Formula, Space group, System, Method, Remark, Result
rhombohedral Cu₃VSeS₃, R3m, -, DFT (r2SCAN), -, formation energy from the elements -0.68 eV/atom
triclinic Sr₁₀CoFe₄Mo₅O₃₀, P1, -, r²SCAN+U, -, effective DOS Nv (T = 300 K) 3.1e+20 per cm³; valence-band separation Ev1 − Ev2 within the VBM spin channel 0.01 eV; energy spacing ΔE between the α- and β-spin valence-band tops 1.09 eV
SiGe, -, "Zr migration by the interstitial mechanism, ordered zinc-blende, charge +1, unpaired electrons: 3", RPA+ on HSE06's orbitals, "If the spin changes on the way, to 1 unpaired electrons, the barrier in r2SCAN could be as low as 1.99 eV; If the spin changes on the way, to 1 unpaired electrons, the barrier in HSE06 could be as low as 2.05 eV", 3D migration barrier 2.47 eV
hexagonal Pb(SeH)I, P6₃mc, -, r²SCAN+rVV10, -, distance to the convex hull 53 meV/atom; cohesive energy Ec 2.79 eV/atom; mass per unit volume 5.58 g/cm3; formation energy with SOC -0.329 eV/atom
Sr2CdAs2, Cmc21, -, HSE06+D3, -, calculated Eg 1.40 eV
cubic KLaFeAmO₆, F4̄3m, -, hybrid DFT (HSE06), -, magnitude of the largest Am magnetic moment within atomic spheres 4.14 μ_B; magnitude of the largest Fe magnetic moment within atomic spheres 3.91 μ_B
trigonal Ba₃MgNp₂O₉, P3̄m1, -, DFT (r2SCAN), -, volume 15.5 Å³ per atom
Pd6AuGe, P4/mmm, -, DFT (r2SCAN), -, unscreened Drude ħω_p 4.66 eV; lowest unscreened intraband plasma energy over electric-field directions 4.51 eV; Q_LSP (−ε′/ε″) at 633 nm 0.36; percentage of solar radiation absorbed by an opaque slab 34 %; daylight transmittance of a 10 nm film 25 %; bandwidth of hyperbolic dispersion 0.00 eV
orthorhombic AgPdRhO₄, Imma, -, DFT (r2SCAN), -, ratio of bulk to shear moduli (K/G) 4.88; vl 5.34 km/s; shear sound velocity 2.14 km/s; average sound velocity 2.43 km/s; Debye temperature 313 K; minimum lattice contribution to the thermal conductivity 1.0 W/mK
tetragonal BaNdCuO₂(BO₃), P4bm, -, r²SCAN+U, -, formation energy from the elements -2.79 eV/atom
wurtzite AlN, -, oxygen–yttrium defect pair (O_N–Y_Al), hybrid DFT (HSE06), -, "pairing energy (Fermi level at the valence band maximum, positive = bound) 0.44 eV; pairing energy (Fermi level in the middle of the gap, positive = bound) 0.56 eV; pairing energy (Fermi level at the conduction band minimum, positive = bound) 0.83 eV; pairing energy (neutral defects, positive = bound) 0.86 eV"
monoclinic Hg₃SnTe₂Cl₆, C2/m, -, r²SCAN+rVV10, -, electron effective mass along an axis tilted 7 degrees from [101̄] 0.28 m₀; electron effective mass along b 0.32 m₀; effective mass of electrons at an angle of 23° to the normal of the ab plane 0.60 m₀